{"formula": "Tl2AgCo3F12", "sg": "No. 166", "xc": "HSE06 hybrid DFT", "size of the largest magnetic moment inside any cobalt atomic sphere [μB]": 3.15, "size of the largest magnetic moment inside any fluorine atomic sphere [μB]": 0.16}
{"formula": "PdN2F3", "sg": "No. 12", "xc": "HSE06 hybrid DFT", "size of the largest magnetic moment inside any palladium atomic sphere [μB]": 0.57}
{"formula": "LaCuNb2O7Cl", "sg": "Pbam", "xc": "HSE06 hybrid DFT", "size of the largest magnetic moment inside any copper atomic sphere [μB]": 0.71, "size of the largest magnetic moment inside any chlorine atomic sphere [μB]": 0.14}
{"formula": "CaTi3(BO3)4", "sg": "No. 5", "xc": "HSE06 hybrid DFT", "size of the largest magnetic moment inside any titanium atomic sphere [μB]": 0.70}